First-principles data

[rev-vdW-DF2] Ge1 Se1 Te1 (P3m1, #156): unit cell volume = 73.66 Å³, number of atoms in the cell = 3, volume per atom = 24.55 Å³
[HSE06+D3] F18 O19 Sc16 Sn4 (P1, #1): cell volume V = 674.3 Å³, number of atoms in the cell = 57, volume per atom = 11.83 Å³
[PBE] Sc2BiO4Br (P4/mmm): conventional cell volume (Z = 1) = 150.3 Å³
[r²SCAN] CuAu-ordered Ga2AsP: volume of the conventional unit cell = 85.82 Å³, number of formula units Z = 1